First-principles data

| Compound | Symmetry | Method | Mean intraband plasma frequency [eV] |
|---|---|---|---|
| Sc4TiN5 | I4/m | r2SCAN, from the Fermi surface | 3.95 |
| LaSb2Te5 | P4/nmm | r2SCAN, from the Fermi surface | 6.75 |
| MgAu2 | Cmcm | r2SCAN+rVV10, from the Fermi surface | 6.97 |
| Fe5AlSi4 | P4/mmm | r2SCAN, from the Fermi surface | 4.02 |
| MgScZr2N4 | I-4m2 | r2SCAN, from the Fermi surface | 4.72 |
| RuSi2 | C2/m | r2SCAN, from the Fermi surface | 1.42 |